Simulation summary

* VMnB in Fmmm: r²SCAN (remark: another spin order may be lower) total spin moment per formula unit 1.10 μB
* CoRuSiP in Pmn21, #31: r²SCAN total spin moment per formula unit 0.00 μB
* Hg2BeTe3 in Imm2, #44: r²SCAN total spin moment per formula unit 0.00 μB
* Rb3I2 in R-3m: optB86b-vdW total spin moment per formula unit 0.00 μB
* LaMnCo in Imma, #74: GGA-PBE (remark: another spin order may be lower) total spin moment per formula unit 3.12 μB
* MnFeAl2 in Pmmm, #47: r²SCAN total spin moment per formula unit 0.00 μB
* K2Mg2Se2S in I-4m2: HSE06 total spin moment per formula unit 0.00 μB
* FePt in I41/amd: r²SCAN total spin moment per formula unit 3.61 μB